MgTiPd4 (Cmmm)
functional: DFT-r2SCAN
volume: 15 Å³ per atom